r2SCAN+rVV10 predicts that PuF5 [I4/m] has a phonon entropy S_ph(50 K) of 26.4 J/(mol K), a phonon entropy S_ph(100 K) of 67.8 J/(mol K), a phonon entropy S_ph(200 K) of 133.2 J/(mol K), a phonon entropy S_ph(298 K) of 181.2 J/(mol K), a phonon entropy S_ph(600 K) of 277.2 J/(mol K) and a phonon entropy S_ph(1000 K) of 351.0 J/(mol K).
r²SCAN gives Zn2GeS4 [I-42m] a phonon entropy S_ph(50 K) of 20.3 J/(mol K), a phonon entropy S_ph(100 K) of 63.0 J/(mol K), a phonon entropy S_ph(200 K) of 141.4 J/(mol K), a phonon entropy S_ph(298 K) of 200.2 J/(mol K), a phonon entropy S_ph(600 K) of 315.0 J/(mol K) and a phonon entropy S_ph(1000 K) of 402.5 J/(mol K).
r2SCAN+U gives yttrium cobalt palladium oxide (Y₂CoPdO₆) [P2₁/c] a phonon entropy S_ph(50 K) of 10 J/(mol K), a phonon entropy S_ph(100 K) of 43 J/(mol K), a phonon entropy S_ph(200 K) of 124 J/(mol K), a phonon entropy S_ph(298 K) of 195 J/(mol K), a phonon entropy S_ph(600 K) of 348 J/(mol K) and a phonon entropy S_ph(1000 K) of 470 J/(mol K).
r2SCAN+U gives FeTiSbO₆ [P4₂nm] a phonon entropy S_ph(50 K) of 4.5 J/(mol K), a phonon entropy S_ph(100 K) of 27.0 J/(mol K), a phonon entropy S_ph(200 K) of 88.2 J/(mol K), a phonon entropy S_ph(298 K) of 146.7 J/(mol K), a phonon entropy S_ph(600 K) of 278.1 J/(mol K) and a phonon entropy S_ph(1000 K) of 387.0 J/(mol K).